DFT results

TaNbO4 (Cmmm, orthorhombic) / SevenNet-0 (machine-learned potential) / cell volume 145.7 Å³ / number of formula units Z 2
Ho6MgBi2 (P-62m) / DFT (r2SCAN) / cell volume 262.0 Å³ / number of formula units Z 1
half-Heusler ZrRuSb / PET-OMat-S (machine-learned potential) / cell volume 255.0 Å³ / number of formula units Z 4 / volume per atom 21.25 Å³
Y2InGaO6 (P-6m2, hexagonal) / PET-OMAD-S (machine-learned potential) / cell volume 131.8 Å³ / number of formula units Z 1 / volume per atom 13.18 Å³
NbSeF2 (P4/mmm, tetragonal) / DFT-PBE / cell volume (4 atoms) 84.91 Å³
Y2TiSnO7 (Imma) / r2SCANh / cell volume 534.2 Å³ / number of formula units Z 4
NiFeV4O12 (C2, monoclinic) / r2SCAN+U / cell volume 481.0 Å³ / number of atoms in the cell 36 / volume per atom 13.36 Å³
FeRh6Ir (P4/mmm, tetragonal) / DFT (r2SCAN) / cell volume (Z = 1) 109.2 Å³